DFT results

DFT-r2SCAN gives LuTiSi (P4/nmm) a net magnetization of 0.17 Bohr magnetons per atom. DFT-HSE06 gives La4O4TeS (P-3m1) a net magnetization of 0.00 Bohr magnetons per atom. DFT-PBEsol predicts that IrZn (P-6m2) has a net magnetization of 0.00 Bohr magnetons per atom. DFT-r2SCAN gives KZnP (P63/mmc) a net magnetization of 0.00 Bohr magnetons per atom. r2SCAN+rVV10 predicts that the rubidium technetium chloride Rb₂TcCl₆ (Fm-3m) has a net magnetization of 0.00 Bohr magnetons per atom. r2SCAN+U gives the barium lanthanum titanium oxide Ba₂LaTi₃O₉ (Cmmm) a net magnetization of 0.07 Bohr magnetons per atom. r2SCAN+rVV10 gives SbTe2 (C2/m) a net magnetization of 0.00 Bohr magnetons per atom. r2SCAN+rVV10 predicts that the silver nickel telluride Ag₄NiTe₄ (P-3m1) (remark: the magnetic order is undecided) has a net magnetization of 0.10 Bohr magnetons per atom.